Calculated properties

Zr3CN2 in P-3m1, no. 164 was studied in DFT-r2SCAN, where its superconducting gap Δ equals 1.2 meV, its superconducting gap spread equals 45 %, its λ_L equals 36 nm, its coherence length in the superconducting state equals 94 nm, its renormalized Sommerfeld coefficient γ_0(1 + λ_ep) equals 7.0 mJ/(K² mol of formula units) and its D(E_F) including both spins equals 0.30 per eV per atom.

Within DFT-r2SCAN, WRu3 in P63/mmc is found to have a superconducting gap Δ of 1.5 meV, a superconducting gap spread of 43 %, a λ_L of 48 nm, a coherence length in the superconducting state of 30 nm, a renormalized Sommerfeld coefficient γ_0(1 + λ_ep) of 20 mJ/(K² mol of formula units) and a D(E_F) including both spins of 1.12 per eV per atom.